Ce3Cm5N8 in R-3m by DFT (r2SCAN) => volume 16.1 Å³ per atom